DFT results

Crystal & Space group & Functional & Remark & Result \\
\hline
GdAu2Mg & Fm-3m & LDA+U & other calculations of this phase find no net moment & total magnetic moment per formula unit 7.28 μB \\
GdYCuO4 & Cmcm, no. 63 & HISS & another spin order may be lower & magnetic moment 7.08 μB/formula unit \\
Mo2Si4O7(PO4)4 & P-1, no. 2 & r²SCAN+U & - & total spin moment 0.00 μB/formula unit \\
Fe2Cr3O8 & R3m, no. 160 & HSE03 & doubtful: the run may have ended in a false, metastable or unconverged electronic or spin state; another spin order may be lower & magnetic moment per formula unit 5.98 μB \\
Ba5Cr5O14 & P-3m1, no. 164 & r²SCAN+U & the magnetic order is undecided & total spin moment 0.00 μB per formula unit \\
FePd2Ni & P2/m, no. 10 & LDA & another spin order may be lower & total magnetic moment 4.26 μB per formula unit \\
ZrCu2As2 & P63/mmc, no. 194 & r²SCAN+rVV10 & - & total magnetic moment 0.00 μB/formula unit \\
BaZrTeO6 & P-31c, no. 163 & r²SCAN & - & total spin moment per formula unit 0.00 μB \\